compound, symmetry, case, functional, remark, magnetic moment [μB per atom]
PrNiIn4, Cmcm, -, r2SCAN, 4f moments left out, 0.00
Sr11As6O2, "P-4m2, No. 115", -, r2SCAN, -, 0.00
NiTa3Nb2N6, "P-6m2, No. 187", -, r2SCAN, the magnetic order is undecided, 0.00
NaCeF4, "I41/amd, No. 141", -, r²SCAN+U, -, 0.17
Li4BaYb2As4, "Immm, No. 71", -, r2SCAN, -, 0.03
Cu2InGaS4, "I-42m, No. 121", -, HSE06, -, 0.00
Y5Co2Bi, "I4/mcm, No. 140", -, PBEsol, -, 0.00
GdTl3, "Pm-3m, No. 221", -, r2SCAN, -, 0.00
Ru2Ir9Co, P4/mmm, +0.5% biaxial strain in the (100) plane, r2SCAN, doubtful, 0.17
LaFeN2, "P3121, No. 152", -, rSCAN, -, 0.70
half-Heusler CoNbSb, -, on the lattice of CoZnSb, HSE06, "doubtful: the cells may be in different spin or electronic states, so their differences needn't come from the stated change", 0.33
Na7Co2O6, "C2/c, No. 15", -, PBE0, -, 0.07